First-principles data

tetragonal Cu₂MgS₄Si [No. 121], Al at the Mg position / HSE06 hybrid DFT (remark: further charges may be stable) / E(0/+1) - E_VBM: 2.39 eV / E_CBM - E(0/+1): 0.59 eV / E(-1/0) - E_VBM: 2.80 eV / E_CBM - E(-1/0): 0.18 eV
TlTaS3 [Pnma], Gd on Tl's site / HSE06 hybrid DFT (remark: further charges may be stable; 4f levels left out) / E(+1/+2) - E_VBM: 1.07 eV / E_CBM - E(+1/+2): 0.02 eV / E(0/+1) - E_VBM: 1.09 eV / E_CBM - E(0/+1): 0.00 eV
Ag2MgSiS4 [I-4], P on Si's site / HSE06 hybrid DFT (remark: further charges may be stable) / E(-1/+1) - E_VBM: 2.29 eV / E_CBM - E(-1/+1): 0.64 eV